Simulation summary

r2SCAN gives Sc2MgAl (Cmcm) a volume of the unit cell of 334.9 Å³, a number of atoms in the cell of 16 and a volume per atom of 20.93 Å³.

PBEsol predicts that Co2ZnGe2 (P-3m1) has a volume of the unit cell (5 atoms) of 65.58 Å³.

PBE predicts that ordered Al0.75In0.25As (P-43m) has a volume of the unit cell (8 atoms) of 199.1 Å³ and a volume per atom of 24.89 Å³.

r2SCAN+rVV10 gives Ti5Mo4Co (P4/mmm) a volume of the unit cell of 151.0 Å³ and a number of formula units Z of 1.

r2SCAN+rVV10 gives CuHg3AlO5 (P2_1) a volume of the unit cell (Z = 4) of 548.0 Å³.

r2SCAN gives MgSi5 (P4/nmm) a volume of the unit cell of 207.8 Å³, a number of atoms in the cell of 12 and a volume per atom of 17.32 Å³.

mBEEF gives Cu4BP (P4/mmm) a volume of the unit cell (Z = 1) of 71.50 Å³.

PET-OMat-S (machine-learned potential) gives SiPb (I-4m2) a volume of the unit cell of 98.12 Å³ and a number of formula units Z of 2.